At the r2SCAN+rVV10 level, Cd2Fe2Mn5S10 (C2) shows a volume of the unit cell of 827.3 Å³ and a number of formula units Z of 2.